DFT results

Task: estimate the DFT (r2SCAN) result for Li7Cu (space group Pmmm, no. 47).
Answer: unit cell volume 144.9 Å³ and number of formula units Z 1

Task: estimate the DFT (r2SCAN) result for Ba2CrVSO5 (space group I4mm, no. 107) (remark: not the ground state).
Answer: cell volume (Z = 2) 279.1 Å³

Task: estimate the DFT (r2SCAN) result for BiMg2O2(PO4) (space group Pnma, no. 62).
Answer: unit cell volume 491.6 Å³, number of formula units Z 4 and volume per atom 12.29 Å³

Q: What does r2SCAN+rVV10 give for Cu3VO4 (space group I-42m, no. 121)?
A: The unit cell volume (Z = 2) is 181.4 Å³.

Task: estimate the DFT (r2SCAN) result for SrIrN (space group P4_2/mmc, no. 131).
Answer: conventional cell volume 111.4 Å³, number of atoms in the cell 6 and volume per atom 18.57 Å³

Q: What does DFT-LDA give for pyrochlore Yb2Ti2O7?
A: The volume of the conventional unit cell is 968.9 Å³ and the number of formula units Z is 8.

Q: What does r2SCAN+rVV10 give for Sc3Ga2N5 (space group I-4m2, no. 119)?
A: The conventional cell volume is 263.5 Å³ and the number of atoms in the cell is 20.

Q: What does MACE-MPA-0 (machine-learned potential) give for Al2NAs (space group P3m1, no. 156)?
A: The unit cell volume is 64.00 Å³, the number of formula units Z is 1 and the volume per atom is 16.00 Å³.

Q: What does r2SCAN+D3(BJ) give for C18H10Cl2P2O4 (space group P21/c)?
A: The conventional cell volume (72 atoms) is 792.8 Å³.

Q: What does DFT (PBE) give for MgZrAu2 (space group Fm-3m, no. 225)?
A: The unit cell volume (16 atoms) is 305.4 Å³.

Task: estimate the EAM (force field) result for Mo2Co5NiAl4 (space group I4/mmm, no. 139) (remark: doubtful: it relaxed to a cell whose proportions differ from the given one's by over 8%).
Answer: unit cell volume 331.6 Å³ and number of formula units Z 2

Q: What does DFT-LDA give for PbSiGe2 (space group P3m1, no. 156)?
A: The conventional cell volume (4 atoms) is 98.80 Å³.

Q: What does DFT (PBE) give for Y3Ni (space group Pnma, no. 62)?
A: The unit cell volume (Z = 4) is 422.7 Å³.

Q: What does CHGNet 0.3.0 (machine-learned potential) give for LiMg7 (space group P-6m2)?
A: The cell volume V (8 atoms) is 180.1 Å³ and the volume per atom is 22.52 Å³.

Q: What does PET-OMat-S (machine-learned potential) give for Hf2N2Se (space group P-3m1)?
A: The unit cell volume is 75.58 Å³ and the number of atoms in the cell is 5.

Q: What does DFT (r2SCAN) give for NiCuBi2 (space group P-3m1, no. 164)?
A: The volume of the unit cell is 81.16 Å³ and the number of formula units Z is 1.